Calculated properties

When ZrNi2Sn (space group Fm-3m) is calculated with GGA-PBEsol, the frequency of the lowest Γ-point optical mode (negative values denote imaginary frequencies) is 105.9 1/cm, the coefficient of linear expansion at 300 K averaged over the three principal axes is 13.79 ppm/°C, the Grüneisen constant γ at 300 K is 2.553, the isobaric heat capacity at 300 K is 100.44 J/(mol K) and the entropy (298.15 K) is 154.56 J/(mol K).

When calcite-type aluminum orthoborate (AlBO3) (space group R-3c) is calculated with PET-OMAD-S (machine-learned potential), the frequency of the lowest Γ-point optical mode (negative values denote imaginary frequencies) is 268.4 1/cm, the coefficient of linear expansion at 300 K averaged over the three principal axes is 6.281 ppm/°C, the Grüneisen constant γ at 300 K is 1.227, the isobaric heat capacity at 300 K is 72.45 J/(mol K) and the entropy (298.15 K) is 49.020 J/(mol K).